Q: What does HSE give for a selenium-site vacancy (V_Se) in Ba2OSe (Pmn21, No. 31) (remark: further charges may be stable)?
A: The ε(+2/+1) − E_v is 1.59 eV, the E_c − ε(+2/+1) is 1.31 eV, the ε(+1/0) − E_v is 2.57 eV and the E_c − ε(+1/0) is 0.33 eV.

Q: What does HSE give for a substitutional vanadium impurity at the indium site in brownmillerite-type Sr2In2O5 (Wyckoff 4b, (x, y, z) = (0.25, 0.56, 0.03)) (remark: further charges may be stable)?
A: The ε(+2/+1) − E_v is 1.23 eV and the E_c − ε(+2/+1) is 1.08 eV.